DFT-r2SCAN gives TiPd9Te2 in No. 123 a volume-normalised absorption cross-section of a small spherical particle in water over 400–700 nm of 13 μm²/μm³ and a volume-normalised absorption cross-section of a small spherical particle in water over 700–1350 nm of 4.5 μm²/μm³. DFT-r2SCAN gives Rb2Tl2PdO6 in No. 12 an electron mass 17° off the a-axis of 0.50 m_0, an electron m* (∥ b) of 0.55 m_0 and an electron mass 17° off the ab-plane normal of 0.65 m_0. r2SCAN + SOC predicts that K4SrP2S8 in No. 72 has a bandgap (r2SCAN, SOC included) of 3.32 eV. DFT-r2SCAN predicts that MgRh4Zn3 in R-3m has a V/N of 14 Å^3/atom. DFT-r2SCAN gives DyCuIn in No. 189 a bulk modulus B of 85 GPa. DFT-r2SCAN predicts that MnCd2In4Pb2 in No. 71 has a V/N of 26 Å^3/atom. DFT-HSE06 predicts that Ge2Si in No. 225 (remark: doubtful: it relaxed to a cell whose proportions differ from the given one's by over 8%) has a formation energy per atom of 0.5 eV per atom. r2SCAN+U+rVV10 gives cesium hexabromotungstate(IV) in No. 225 an elastic constant C11 of 20.1 GPa, an elastic constant C12 of 13.3 GPa and an elastic constant C44 of 11.4 GPa. r2SCAN+rVV10 predicts that LiTl2CuS2 in No. 72 has a hole mass parallel to the c-axis of 0.36 m_0, a hole eff. mass (b direction) of 0.99 m_0 and an effective hole mass parallel to a of 1.4 m_0. DFT-HSE06 gives Ni3VTe2S2 in No. 35 a maximum absolute local magnetic moment on Ni (atomic-sphere integration) of 0.94 μB. DFT-r2SCAN predicts that Ag4Te in I4/m has an ε″ (interband, 0.5 eV) of 27, an ε″ (interband, 0.75 eV) of 36, an ε″ (interband, 1 eV) of 36, an ε″ (interband, 1.25 eV) of 29, an ε″ (interband, 1.5 eV) of 21 and an ε″ (interband, 2 eV) of 20. PET-MAD-S 1.6 (machine-learned potential) predicts that Al5PSb4 in No. 82 has an elastic stiffness coefficient c44 of 41.08 GPa, a Poisson's ratio from the Hill-averaged bulk and shear moduli of 0.263, a HV (empirical estimate) of 4.730 GPa, a polycrystalline longitudinal elastic wave velocity vl of 4.966 km/s, a transverse wave speed cT in a polycrystalline solid of 2.815 km/s and a Debye temperature from elastic constants of 309.0 K.